First-principles data

Formula & Symmetry & Functional & Relative contribution of polar optical phonons to hole scattering in the pure crystal at 600 K [%] & p-type power factor anisotropy at 600 K (AMSET, best-axis peak over worst-axis value at the same doping) & Maximum p-type power factor along the best axis at 600 K from AMSET [μW/(cm K²)] & σ (p = 10¹⁹ cm⁻³, 600 K, AMSET) [S/cm] & AMSET-calculated mobility at 600 K for a hole concentration of 10¹⁹ cm⁻³ [cm2/V·s] \\
\hline
NbSe2I2 & #12 & AMSET without the carriers' screening of phonons (r2SCAN's bands fitted to HSE06's, with spin-orbit coupling) & 88 & 8.1 & 9.1 & 5 & 3 \\
HgCd3S4 & #31 & AMSET without the carriers' screening of phonons (r2SCAN's bands fitted to HSE06's, with spin-orbit coupling) & 95 & 1.2 & 10.5 & 7 & 5 \\
Cu2In2Te3S & #5 & AMSET without the carriers' screening of phonons (r2SCAN's bands fitted to HSE06's, with spin-orbit coupling) & 94 & 1.3 & 25.5 & 70 & 44 \\